compound & space group & functional & result \\
\hline
NbV$_2$Sn & P4/mmm, No. 123 & r2SCAN & density of states at the Fermi energy including spin-orbit interaction 0.77 per eV per atom \\
La4PtSeS2 & P2/m & r2SCAN+rVV10 & density of states at the Fermi energy including spin-orbit interaction 0.60 per eV per atom \\
MgZrPt$_2$ & Fm$\bar{3}$m, No. 225 & r2SCAN & density of states at the Fermi energy including spin-orbit interaction 0.49 per eV per atom; spin-orbit-corrected cohesive energy E$_{coh}$ 5.40 eV per atom \\
AgSn$_4$Se$_5$ & I4/m, No. 87 & r2SCAN+rVV10 & density of states at the Fermi energy including spin-orbit interaction 0.29 per eV per atom \\
HfZr$_2$Zn$_6$ & P6/mmm, No. 191 & r2SCAN & density of states at the Fermi energy including spin-orbit interaction 0.66 per eV per atom; spin-orbit-corrected cohesive energy E$_{coh}$ 3.22 eV per atom \\
TiRhIr$_6$ & Fm$\bar{3}$m, No. 225 & r2SCAN & density of states at the Fermi energy including spin-orbit interaction 0.63 per eV per atom; spin-orbit-corrected cohesive energy E$_{coh}$ 6.43 eV per atom \\
Sr6Au3N & P21/c & r2SCAN & density of states at the Fermi energy including spin-orbit interaction 0.45 per eV per atom \\
AuSbTeO6 & P-31c & r2SCAN & density of states at the Fermi energy including spin-orbit interaction 0.17 per eV per atom \\
Ba3SrAu3 & P21/m & r2SCAN & density of states at the Fermi energy including spin-orbit interaction 0.67 per eV per atom \\
YPdSn & P$\bar{6}$2m, No. 189 & r2SCAN & density of states at the Fermi energy including spin-orbit interaction 0.55 per eV per atom \\
Li$_4$PdPtH$_4$ & P4/mmm, No. 123 & r2SCAN & density of states at the Fermi energy including spin-orbit interaction 0.09 per eV per atom \\
Ca$_2$Ni$_3$PtSn$_4$ & P$\bar{4}$m2, No. 115 & r2SCAN & density of states at the Fermi energy including spin-orbit interaction 0.49 per eV per atom \\
HfFeAl4 & Pmma & r2SCAN & density of states at the Fermi energy including spin-orbit interaction 0.35 per eV per atom; spin-orbit-corrected cohesive energy E$_{coh}$ 4.43 eV per atom \\
FrCoAmSe$_3$ & Cmcm, No. 63 & r2SCAN+rVV10 & density of states at the Fermi energy including spin-orbit interaction 0.52 per eV per atom \\
Hf$_3$FeC & Cmcm, No. 63 & r2SCAN & density of states at the Fermi energy including spin-orbit interaction 0.63 per eV per atom; spin-orbit-corrected cohesive energy E$_{coh}$ 6.49 eV per atom \\
TaCuGe2 & P4/nmm & r2SCAN & density of states at the Fermi energy including spin-orbit interaction 0.21 per eV per atom \\
Y$_6$Fe$_2$Sn & Immm, No. 71 & r2SCAN & density of states at the Fermi energy including spin-orbit interaction 0.76 per eV per atom \\
SrNi$_4$Sn$_{12}$ & Im$\bar{3}$, No. 204 & r2SCAN & density of states at the Fermi energy including spin-orbit interaction 0.44 per eV per atom \\
Sc$_3$Pd$_4$Sn$_4$ & Immm, No. 71 & r2SCAN & density of states at the Fermi energy including spin-orbit interaction 0.66 per eV per atom \\
TaNi2Pt8 & C2/m & r2SCAN & density of states at the Fermi energy including spin-orbit interaction 0.93 per eV per atom; spin-orbit-corrected cohesive energy E$_{coh}$ 5.57 eV per atom \\
MnPd$_4$Sn & C2/m, No. 12 & r2SCAN & density of states at the Fermi energy including spin-orbit interaction 0.33 per eV per atom \\
BaRhAgSn2 & I-4m2 & r2SCAN & density of states at the Fermi energy including spin-orbit interaction 0.72 per eV per atom \\
Y$_2$ScAu$_6$ & C2/m, No. 12 & r2SCAN & density of states at the Fermi energy including spin-orbit interaction 0.49 per eV per atom \\
CaLaPt8Ga2 & P6/mmm & r2SCAN & density of states at the Fermi energy including spin-orbit interaction 0.45 per eV per atom \\
Sr$_2$GaSnBi & Pmmn, No. 59 & r2SCAN+rVV10 & density of states at the Fermi energy including spin-orbit interaction 0.25 per eV per atom \\
MgNiPt$_2$ & Cmmm, No. 65 & r2SCAN & density of states at the Fermi energy including spin-orbit interaction 0.57 per eV per atom; spin-orbit-corrected cohesive energy E$_{coh}$ 4.62 eV per atom \\
Sr$_2$PdPtGa$_4$ & Amm2, No. 38 & r2SCAN & density of states at the Fermi energy including spin-orbit interaction 0.44 per eV per atom \\
LuPt$_2$Si$_2$ & I4/mmm, No. 139 & r2SCAN & density of states at the Fermi energy including spin-orbit interaction 0.49 per eV per atom; spin-orbit-corrected cohesive energy E$_{coh}$ 5.75 eV per atom \\
Sr$_2$Pt$_3$AgGe$_4$ & P$\bar{4}$m2, No. 115 & r2SCAN & density of states at the Fermi energy including spin-orbit interaction 0.41 per eV per atom \\
V$_4$Pd$_5$Pt$_4$ & I4/m, No. 87 & r2SCAN & density of states at the Fermi energy including spin-orbit interaction 0.78 per eV per atom \\
HfRuGa$_2$ & P2$_1$/m, No. 11 & r2SCAN & density of states at the Fermi energy including spin-orbit interaction 0.48 per eV per atom \\